Calculated properties

Na2TeCl6 (R-3)
functional: r2SCAN+rVV10
exfoliation energy normalised by in-plane area: 9.7 meV/Å^2
per-atom exfoliation energy: 44 meV atom⁻¹
monolayer E_vac − E_VBM: 7.62 eV

magnesium telluride (R-3m, #166)
functional: r2SCAN+rVV10
exfoliation energy normalised by in-plane area: 11.8 meV/Å^2
per-atom exfoliation energy: 55 meV atom⁻¹
exfoliation energy relative to a lower-energy bulk stacking: 12.7 meV/Å^2

InSbO3 (R-3, #148)
functional: r2SCAN+rVV10
exfoliation energy normalised by in-plane area: 14.8 meV/Å^2
per-atom exfoliation energy: 37 meV atom⁻¹
monolayer E_vac − E_VBM: 5.80 eV

BaSrIrCu (R3m, #160)
functional: r2SCAN+rVV10
exfoliation energy normalised by in-plane area: 41.4 meV/Å^2
per-atom exfoliation energy: 166 meV atom⁻¹
Fermi-level DOS of the isolated layer: 0.72 per eV per atom
work function difference ΔΦ between the two faces of the monolayer: 0.01 eV
monolayer total magnetic moment: 0.67 μB per formula unit

Ta2PtS5 (Cmcm)
functional: r2SCAN+rVV10
exfoliation energy normalised by in-plane area: 19.8 meV/Å^2
per-atom exfoliation energy: 66 meV atom⁻¹
single-layer work function Φ: 5.38 eV
vertical distance between the top and bottom atoms of a layer: 4.38 Å
layer strain upon isolation from the bulk: 0.0 %

C20H20N4O18Tb2 (P-1)
functional: r2SCAN+rVV10
remark: 4f levels left out
exfoliation energy normalised by in-plane area: 44.1 meV/Å^2
per-atom exfoliation energy: 46 meV atom⁻¹
rigid-layer exfoliation energy: 53.3 meV/Å^2
monolayer E_vac − E_VBM: 4.48 eV

6R-tantalum(IV) sulfide
functional: r2SCAN+rVV10
exfoliation energy normalised by in-plane area: 24.5 meV/Å^2

antimony selenide iodide (P21/m, #11)
functional: r2SCAN+rVV10
exfoliation energy normalised by in-plane area: 12.9 meV/Å^2
per-atom exfoliation energy: 65 meV atom⁻¹
exfoliation energy relative to a lower-energy bulk stacking: 13.6 meV/Å^2

BiGeSe2I (C2/m, #12)
functional: r2SCAN+D4
exfoliation energy normalised by in-plane area: 25.6 meV/Å^2

PtTeBr2 (P-1, #2)
functional: r2SCAN+rVV10
exfoliation energy normalised by in-plane area: 20.4 meV/Å^2
per-atom exfoliation energy: 70 meV atom⁻¹
monolayer E_vac − E_VBM: 6.76 eV

MnPt2Te6 (C2/m)
functional: r2SCAN+rVV10
exfoliation energy normalised by in-plane area: 23.0 meV/Å^2
per-atom exfoliation energy: 103 meV atom⁻¹
exfoliation energy relative to a lower-energy bulk stacking: 26.5 meV/Å^2

Ca3VCl8 (R-3m)
functional: r2SCAN+U+rVV10
exfoliation energy normalised by in-plane area: 10.6 meV/Å^2
per-atom exfoliation energy: 48 meV atom⁻¹
monolayer E_vac − E_VBM: 6.19 eV
1L electron affinity: 2.77 eV
vertical distance between the top and bottom atoms of a layer: 2.91 Å

RbK2I2 (P4/nmm)
functional: rev-vdW-DF2
exfoliation energy normalised by in-plane area: 12.9 meV/Å^2
depth of the highest occupied state below the vacuum level in an isolated layer: 2.39 eV
areal magnetization of an isolated monolayer: 0 μB per nm²
calculated E_g(monolayer) − E_g(bulk): 0.00 eV
vacuum level difference across the freestanding monolayer: 0.00 eV

HfCuBi (I4/mmm, #139)
functional: r2SCAN+rVV10
exfoliation energy normalised by in-plane area: 19.0 meV/Å^2
per-atom exfoliation energy: 32 meV atom⁻¹
exfoliation energy relative to a lower-energy bulk stacking: 25.5 meV/Å^2
Fermi-level DOS of the isolated layer: 0.40 per eV per atom
single-layer work function Φ: 4.07 eV

Sb3AsTe6 (Cm, #8)
functional: r2SCAN+D4
exfoliation energy normalised by in-plane area: 16.8 meV/Å^2
depth of the highest occupied state below the vacuum level in an isolated layer: 4.91 eV
areal magnetization of an isolated monolayer: 0 μB per nm²
calculated difference between the minimum direct gap and the fundamental band gap of the freestanding monolayer: 0.20 eV
calculated E_g(monolayer) − E_g(bulk): 0.27 eV

Ta3VSe8 (R-3m, #166)
functional: r2SCAN+rVV10
exfoliation energy normalised by in-plane area: 21.2 meV/Å^2
per-atom exfoliation energy: 75 meV atom⁻¹
exfoliation energy relative to a lower-energy bulk stacking: 22.9 meV/Å^2
Fermi-level DOS of the isolated layer: 0.33 per eV per atom
single-layer work function Φ: 5.12 eV